Computed values

| formula | space group | theory | result |
|---|---|---|---|
| FeTaF6 | Fm-3m, No. 225 | r²SCAN | unit cell volume (Z = 4) 517.7 Å³; volume per atom 16.18 Å³ |
| AuZnAl | F-43m, No. 216 | rSCAN | cell volume 218.1 Å³; number of formula units Z 4; volume per atom 18.17 Å³ |
| Ba2Y2LiCuSe6 | Pm, No. 6 | PET-OMAD-S (machine-learned potential) | unit cell volume (12 atoms) 317.6 Å³ |
| RbAc2GaSe5 | I4/mcm, No. 140 | HSE | cell volume V 1081 Å³; number of atoms in the cell 36; volume per atom 30.02 Å³ |
| Sc2Co3Si | P63/mmc, No. 194 | GGA-PBEsol | unit cell volume 156.9 Å³; number of formula units Z 2 |
| CsCl-type InRh | Pm-3m, No. 221 | SCAN | cell volume 32.71 Å³; number of formula units Z 1 |
| CoPt5Ni4 | P4/mmm, No. 123 | GGA-PBEsol | conventional cell volume 128.7 Å³; number of atoms in the cell 10 |
| h-YInO3 | - | r2SCAN0 | conventional cell volume 413.1 Å³; number of formula units Z 6 |
| LiY2AlB8 | Amm2 | GGA-PBEsol | volume of the unit cell (24 atoms) 237.6 Å³ |
| SrGeS3 | Pm-3m | DFT-LDA | unit cell volume 107.3 Å³; number of formula units Z 1 |
| Mn2Fe3 | C2/m, No. 12 | DFT-LDA | cell volume V 98.08 Å³; number of atoms in the cell 10; volume per atom 9.808 Å³ |
| Nb4VTe4 | I4/m, No. 87 | r²SCAN | unit cell volume (Z = 2) 416.9 Å³; volume per atom 23.16 Å³ |
| TaS5 | P21/m | r²SCAN | unit-cell volume 269.2 Å³; number of atoms in the cell 12 |
| SnO2 | P-31m, No. 162 | r2SCAN+rVV10 | volume of the conventional unit cell 105.9 Å³; number of atoms in the cell 9; volume per atom 11.77 Å³ |
| LiLa2MoO6 | P21/c | HSE | unit cell volume (Z = 2) 251.8 Å³ |
| VZrN2Cl | F222, No. 22 | r²SCAN | unit-cell volume (20 atoms) 309.7 Å³ |
| Zr2NbVN4 | P1 | GGA-PBEsol | unit-cell volume (Z = 1) 86.43 Å³ |
| ScTiTaO6 | P42nm, No. 102 | GGA-PBEsol | conventional cell volume 203.3 Å³; number of formula units Z 2; volume per atom 11.30 Å³ |
| A15 Cr3Ru | Pm-3n | r²SCAN | cell volume V (8 atoms) 96.40 Å³; volume per atom 12.05 Å³ |
| Mg8SiGe3 | Pm-3m | r²SCAN | unit cell volume (12 atoms) 256.6 Å³ |
| VTaNb2C4 | I-4m2, No. 119 | r²SCAN | conventional cell volume (Z = 2) 171.6 Å³ |
| BaMnO2 | R-3m | GGA-PBE | cell volume V (hexagonal axes, 12 atoms) 190.8 Å³ |
| K2ZnTe2 | Ibam | r²SCAN | unit cell volume (Z = 4) 713.9 Å³ |
| LaCO | C2/m, No. 12 | GGA-PBEsol | cell volume V 201.5 Å³; number of formula units Z 4 |
| C16H8Br4I3S12 | P-1, No. 2 | r2SCAN+rVV10 | unit-cell volume (43 atoms) 756.4 Å³ |
| NaHS | P21/m, No. 11 | GGA-PBEsol | unit cell volume 99.52 Å³; number of formula units Z 2 |
| Ir4Pd5 | I4/mmm, No. 139 | HSEsol | unit cell volume 251.7 Å³; number of formula units Z 2 |
| Na2PtF6 | Fm-3m, No. 225 | r²SCAN | volume of the conventional unit cell 479.4 Å³; number of formula units Z 4 |
| Cs2SnClBr5 | I4mm, No. 107 | TPSSh | volume of the unit cell 705.4 Å³; number of atoms in the cell 18 |
| Y2PdSn | Amm2 | OFR2 | unit cell volume 196.2 Å³; number of formula units Z 2 |
| Rb2PbGe2Te4 | C2/m | r²SCAN | unit cell volume 640.4 Å³; number of formula units Z 2; volume per atom 35.58 Å³ |
| In4Se3S | P3m1, No. 156 | PET-OMat-S+D3(BJ) (machine-learned potential) | unit-cell volume 456.9 Å³; number of formula units Z 2 |